With DFT-LDA, we obtain for CdSnMgO3 (cadmium tin magnesium oxide) (Pmm2) a volume of the conventional unit cell (12 atoms) of 199.8 Å³.